r²SCAN predicts that zinc silicon nitride [R-3m, No. 166] has a unit-cell volume (hexagonal axes, 12 atoms) of 102.4 Å³.

PET-OMat-S (machine-learned potential) predicts that Ti2CrCoPt2Al2 [Pmmm, No. 47] has a unit cell volume of 113.1 Å³, a number of formula units Z of 1 and a volume per atom of 14.14 Å³.

MACE-MPA-0 (machine-learned potential) gives ZrOSe [F-43m, No. 216] a unit cell volume of 220.5 Å³ and a number of formula units Z of 4.

r²SCAN+D3(BJ) gives Bi2Sb2STe5 [R3m] a volume of the unit cell (hexagonal axes) of 964.1 Å³ and a number of atoms in the cell of 30.

r²SCAN predicts that BiAl(BO3)2 [R-3] has a conventional cell volume (hexagonal axes) of 305.7 Å³, a number of formula units Z of 3 and a volume per atom of 10.19 Å³.

r²SCAN+rVV10 predicts that RbCd4P2As [R-3m, No. 166] has a conventional cell volume (hexagonal axes) of 612.3 Å³ and a number of formula units Z of 3.

r²SCAN gives Sr3RuFe2O9 [P-3m1, No. 164] a unit cell volume (15 atoms) of 176.8 Å³.

HISS gives W3Cr [Cmmm, No. 65] a unit-cell volume (8 atoms) of 117.9 Å³.

GFN1-xTB (tight binding) gives boron phosphide [Fmm2, No. 42] a volume of the conventional unit cell of 128.4 Å³ and a number of atoms in the cell of 8.

r²SCAN predicts that Pt6Cu5Ga [Immm, No. 71] has a unit cell volume (24 atoms) of 326.6 Å³.

r²SCANh gives ZnV3O7 [Pnma, No. 62] a cell volume V of 531.1 Å³ and a number of formula units Z of 4.

PBE gives KBiHf2O6 [P21/m, No. 11] a unit-cell volume of 280.0 Å³, a number of formula units Z of 2 and a volume per atom of 14.00 Å³.

r²SCAN gives W4PtGaS8 [F-43m, No. 216] a cell volume of 1020 Å³ and a number of formula units Z of 4.

MACE-MPA-0 (machine-learned potential) predicts that Cs2Cu2HfTe4 [C222, No. 21] has a cell volume of 640.1 Å³ and a number of formula units Z of 2.

PBE predicts that Ba2YNbO6 [Fm-3m] has a volume of the conventional unit cell (Z = 4) of 618.5 Å³ and a volume per atom of 15.46 Å³.

HSE06 predicts that cesium silver bismuth bromide double perovskite has a volume of the unit cell (Z = 4) of 1488 Å³.